Crystal	Space group	Method	Result
NbPt3Si	No. 129	PET-MAD, harmonic, on a structure that the potential relaxed and DFT didn't	ratio of the lowest phonon gap's upper edge to its lower (1 if there is no gap) by a learned potential 1.19; zero-point energy by a learned potential 31.6 meV per atom; vibrational entropy at 298 K by a learned potential 170.5 J/(mol K)
YPt2B2C	I4/mmm	r2SCAN meta-GGA	vibrational entropy (50 K) 17.4 J/(mol K); vibrational entropy (100 K) 51.6 J/(mol K); vibrational entropy (200 K) 110.4 J/(mol K); vibrational entropy (298 K) 154.8 J/(mol K); vibrational entropy (600 K) 245.4 J/(mol K); vibrational entropy (1000 K) 318.0 J/(mol K)
AuSn with Pd substituted for 1 of the 10 Au atoms and Pb for 2 of the 10 Sn atoms	-	r2SCAN meta-GGA	volume change on forming from the elements 1.51 %; heat of formation -0.211 eV/atom; energy above competing phases -0.0049 eV/atom
Mg3CoAu2	No. 123	PBEsol+DMFT	electronic heat capacity coefficient γ 8.790 mJ/(mol K²)
AgTi4Se8	No. 166	r2SCAN meta-GGA	energy above hull 36 meV/atom; cohesive energy 4.38 eV/atom; states at Fermi level 0.37 per eV per atom; unenhanced Sommerfeld coefficient 11.3 mJ/(mol K²); density 5.06 g/cm³
ilmenite magnesium metastannate (MgSnO3)	-	r2SCAN meta-GGA	mean linear thermal expansion coefficient at 300 K 7.132 10⁻⁶/K; mean Grüneisen parameter at 300 K 1.255; heat capacity at constant pressure at 300 K 93.55 J/(mol K); entropy at 298.15 K 79.85 J/(mol K)
La2Au5Sn3	No. 15	r2SCAN meta-GGA	energy above hull 20 meV/atom; cohesive energy 4.12 eV/atom; states at Fermi level 0.45 per eV per atom; unenhanced Sommerfeld coefficient 10.6 mJ/(mol K²); density 11.26 g/cm³; formation energy with spin-orbit coupling -0.662 eV/atom
ZrVCu2Ga4	P4mm	PBEsol+DMFT	electronic heat capacity coefficient γ 14.776 mJ/(mol K²)
ScZr2Zn6	No. 191	r2SCAN meta-GGA	energy above hull 17 meV/atom; cohesive energy 3.06 eV/atom; states at Fermi level 0.56 per eV per atom; unenhanced Sommerfeld coefficient 11.79 mJ/(mol K²); density 6.71 g/cm³
GdNb2N4	Cmcm	r2SCAN meta-GGA	energy above hull 0.0 meV/atom; cohesive energy 6.57 eV/atom; states at Fermi level 0.15 per eV per atom; unenhanced Sommerfeld coefficient 2.52 mJ/(mol K²); density 7.98 g/cm³
Y3Zn2Al3	No. 63	r2SCAN meta-GGA	energy above hull 7 meV/atom; cohesive energy 3.76 eV/atom; states at Fermi level 0.46 per eV per atom; unenhanced Sommerfeld coefficient 8.64 mJ/(mol K²); density 4.61 g/cm³
NiZrF6	No. 148	r²SCAN+U	isochoric heat capacity (50 K) 34.4 J/(mol K); isochoric heat capacity (100 K) 86.4 J/(mol K); isochoric heat capacity (200 K) 142.4 J/(mol K); isochoric heat capacity (298 K) 167.2 J/(mol K); isochoric heat capacity (600 K) 190.4 J/(mol K); isochoric heat capacity (1000 K) 196.0 J/(mol K)